Computed values

- Lu₃AlO₆ in R3̄: r²SCANh unit cell volume (hexagonal axes, Z = 6) 739.2 Å³
- bismuth bromide (BiBr₃) in P2₁/c: HSE06+D3 unit cell volume 480.3 Å³, number of atoms in the cell 16
- TiSnS₄ in P2/m: PBE+D3(BJ) unit cell volume 123.0 Å³, number of atoms in the cell 6
- FePTe in P2₁/c: MACE-MPA-0 (machine-learned potential) unit cell volume 193.6 Å³, number of atoms in the cell 12
- Cs3OCl in P63/mmc: LDA unit cell volume (Z = 2) 316.2 Å³
- SrS2 in I4/mmm: r²SCAN unit cell volume (6 atoms) 160.3 Å³, volume per atom 26.72 Å³
- LCO (LiCoO₂) in P6₃mc: rSCAN unit cell volume (8 atoms) 63.91 Å³
- Nd₃Si₆N₁₁ in P4bm: HSEsol unit cell volume (40 atoms) 484.4 Å³
- Na₂LiFe₃O₆ in C2/m: HSE06 unit cell volume 243.9 Å³, number of atoms in the cell 24, volume per atom 10.16 Å³
- rock-salt YbS in Fm-3m: PBEsol unit cell volume 162.7 Å³, number of formula units Z 4
- Ba₂AlBiO₆ in Fm3̄m: OFR2 unit cell volume (Z = 4) 534.0 Å³, volume per atom 13.35 Å³
- Ga7As4Sb3 in R3: LDA unit cell volume (hexagonal axes, 42 atoms) 1040 Å³, volume per atom 24.77 Å³
- ordered ZrS₁.₇₅Se₀.₂₅ in R3m: PET-MAD-S 1.6 (machine-learned potential) unit cell volume (hexagonal axes) 874.9 Å³, number of atoms in the cell 36, volume per atom 24.30 Å³
- bismuth oxyselenide (Bi₂O₂Se) in I4/mmm: HSE06 unit cell volume (10 atoms) 183.9 Å³
- HfFeCu₄ in F4̄3m: mBEEF unit cell volume (Z = 4) 313.2 Å³, volume per atom 13.05 Å³
- cubic titanium disulfide in Fd3̄m: LDA unit cell volume 859.0 Å³, number of atoms in the cell 48
- CaO₃ in Aea2: vdW-DF3-opt2 unit cell volume 192.8 Å³, number of formula units Z 4
- NaLi₂SbCl₆ in R3: r²SCAN unit cell volume (hexagonal axes, 30 atoms) 699.3 Å³, volume per atom 23.31 Å³
- Ba₃HfZr₂O₉ in P3̄m1: r²SCAN unit cell volume 221.5 Å³, number of formula units Z 1
- MnTcO₃ in R3: r²SCAN+U unit cell volume (hexagonal axes, Z = 12) 685.2 Å³
- ZrFe4Si2 in Pnnm: r²SCAN unit cell volume 187.9 Å³, number of atoms in the cell 14
- Laves phase RbBi₂: MS2 unit cell volume (24 atoms) 855.8 Å³, volume per atom 35.66 Å³
- Ta3Mo3N4 in P4mm: r²SCAN unit cell volume 115.7 Å³, number of atoms in the cell 10, volume per atom 11.57 Å³
- HfFeGe in P-62m: r²SCAN unit cell volume 139.9 Å³, number of formula units Z 3